Simulation summary

With PBEsol, quasi-harmonic to first order, at constant pressure, with the electrons' part, if any, we obtain for intermetallic Th5Pt2In4 (space group Pbam, No. 55) a constant-pressure heat capacity at 300 K calculated with PBEsol of 279 J/(mol K).
Calculations on intermetallic BaLi (space group Pm-3m, No. 221) with PET-OMAD-S (machine-learned potential) yield a mean coefficient of linear thermal expansion at T = 300 K of 13.84 ×10⁻⁶ K⁻¹, an overall Grueneisen parameter (T = 300 K) of 0.406, a heat capacity at 300 K under constant pressure of 48.38 J/(mol K) and a 298.15 K entropy of 93.10 J/(mol K).
With PET-OMAD-S (machine-learned potential), we obtain for ordered Sc0.5Al0.5N (space group R-3m, No. 166) a 298.15 K entropy of 27.20 J/(mol K).
Calculations on LuPdAs (space group P63mc) with a learned potential, quasi-harmonic to first order, at constant pressure, on a structure that the potential relaxed and DFT didn't yield a Cp at 300 K (MLIP) of 74.4 J/(mol K).
With PET-MAD, harmonic, on a structure that the potential relaxed and DFT didn't, we obtain for the lithium strontium copper phosphide LiSr2CuP2 (space group Pmmn, No. 59) an edge ratio ν_high/ν_low of the lowest-lying vibrational band gap predicted by an ML potential (1 for a gapless spectrum) of 1.06, a zero-point energy from a machine-learned potential of 36.2 meV atom⁻¹ and a vibrational entropy at 298 K by a learned potential of 187.2 J/(mol K).
Calculations on Ga4P3N (space group P-43m) with PBEsol yield a mean coefficient of linear thermal expansion at T = 300 K of 5.141 ×10⁻⁶ K⁻¹, an overall Grueneisen parameter (T = 300 K) of 0.763, a heat capacity at 300 K under constant pressure of 170.80 J/(mol K) and a 298.15 K entropy of 198.00 J/(mol K).
Calculations on alpha-silver gallium oxide (AgGaO2) (space group R-3m, No. 166) with PBEsol yield a minimum optical phonon frequency ω_min at the Γ point (imaginary modes negative) of 84.08 cm^-1, a mean coefficient of linear thermal expansion at T = 300 K of 8.624 ×10⁻⁶ K⁻¹, a linear thermal expansion coefficient perpendicular to the c axis at 300 K of 10.71 ×10⁻⁶ K⁻¹, a linear thermal expansion coefficient parallel to the c axis at 300 K of 4.446 ×10⁻⁶ K⁻¹, an overall Grueneisen parameter (T = 300 K) of 1.410 and a heat capacity at 300 K under constant pressure of 80.68 J/(mol K).
Calculations on the zirconium vanadium hydride ZrV2H3 (space group R-3m, No. 166) (element: H) with r²SCAN, harmonic, at constant volume yield a CV(298 K) from r2SCAN harmonic phonons of 74.4 J/(mol K).
With self-consistent phonons (a learned potential corrected by r²SCAN, on DFT's structure as the potential relaxed it when warm), we obtain for scheelite strontium tungstate (SrWO4) (space group I4_1/a, No. 88) (temperature: 300) a vibrational entropy at 300 K from SCPH with an r2SCAN-corrected machine-learning potential of 136.2 J/(mol K) and a lowest temperature of dynamical stability from SCPH with an r2SCAN-corrected MLIP of 0.0 K. When it is measured, the standard entropy is 133.9 J/(mol K) (298 K).
With a learned potential, harmonic, at constant volume, on a structure that the potential relaxed and DFT didn't, we obtain for HgOH2Cl2 (space group P2_1, No. 4) a harmonic heat capacity at 298 K by a learned potential of 107.4 J/(mol K).
With PBEsol, we obtain for B2 TiRu (at 6 GPa) a mean coefficient of linear thermal expansion at T = 300 K of 5.616 ×10⁻⁶ K⁻¹, an overall Grueneisen parameter (T = 300 K) of 1.602, a heat capacity at 300 K under constant pressure of 45.72 J/(mol K) and a 298.15 K entropy of 50.54 J/(mol K).
With a learned potential, quasi-harmonic to first order, at constant pressure, on a structure that the potential relaxed and DFT didn't, we obtain for the lanthanum zirconium phosphide LaZrP2 (space group R-3m, No. 166) a Cp at 300 K (MLIP) of 91.6 J/(mol K).
With PBEsol, harmonic, we obtain for ThSbAs (space group I4/mmm, No. 139) a top-to-bottom frequency ratio of the lowest-lying gap in the PBEsol phonon spectrum (1 when there is no gap) of 1, a zero-point vibrational energy calculated with PBEsol of 22.0 meV atom⁻¹ and a PBEsol vibrational entropy S_vib at 298 K of 122.7 J/(mol K).
With PET-OMAD-S (machine-learned potential), we obtain for IrRh3 (space group Pm-3m) a mean coefficient of linear thermal expansion at T = 300 K of 7.228 ×10⁻⁶ K⁻¹, an overall Grueneisen parameter (T = 300 K) of 2.249, a heat capacity at 300 K under constant pressure of 95.44 J/(mol K) and a 298.15 K entropy of 123.92 J/(mol K).
Calculations on the rubidium potassium magnesium fluoride RbKMgF4 (space group I4mm, No. 107) with PBEsol, quasi-harmonic to first order, at constant pressure, with the electrons' part, if any yield a constant-pressure heat capacity at 300 K calculated with PBEsol of 162.4 J/(mol K).
Calculations on CaCu5-type YCu5 (space group P6/mmm) with PBEsol yield a minimum optical phonon frequency ω_min at the Γ point (imaginary modes negative) of 52.19 cm^-1, a mean coefficient of linear thermal expansion at T = 300 K of 13.08 ×10⁻⁶ K⁻¹, an overall Grueneisen parameter (T = 300 K) of 1.773, a heat capacity at 300 K under constant pressure of 147.06 J/(mol K) and a 298.15 K entropy of 208.08 J/(mol K).